1. Au4BiIn4Sb3 (No. 215): r2SCAN-L volume of the conventional unit cell 314.2 Å³, number of formula units Z 1, volume per atom 26.18 Å³
2. CoGa2 (No. 70): MACE-MPA-0 (machine-learned potential) volume of the conventional unit cell (48 atoms) 674.5 Å³, volume per atom 14.05 Å³
3. MgO2 (No. 136): MACE-MPA-0 (machine-learned potential) volume of the conventional unit cell 78.93 Å³, number of formula units Z 2
4. In30MoO32Zn (No. 99): r2SCAN volume of the conventional unit cell (Z = 1) 1158 Å³
5. orthorhombic perovskite InO3Y: r2SCAN+D3(BJ)-ATM volume of the conventional unit cell (Z = 4) 256.9 Å³
6. Pb4SnTe5 (No. 166): LDA volume of the conventional unit cell (hexagonal axes, 30 atoms) 953.1 Å³
7. MoNbSi3Ti3 (No. 99): HSE06 volume of the conventional unit cell 121.6 Å³, number of formula units Z 1
8. BiGaO3 (No. 161): PBEsol volume of the conventional unit cell (hexagonal axes) 361.5 Å³, number of atoms in the cell 30
9. rock-salt NbC (Fm-3m): r2SCAN volume of the conventional unit cell 89.97 Å³, number of formula units Z 4
10. B2 AgF: r2SCAN volume of the conventional unit cell 26.36 Å³, number of atoms in the cell 2, volume per atom 13.18 Å³
11. ZrNbN2 (P-6m2): PET-OMat-S (machine-learned potential) volume of the conventional unit cell (4 atoms) 45.83 Å³
12. NbMo3 (Cmmm): PBEsol volume of the conventional unit cell 126.2 Å³, number of formula units Z 2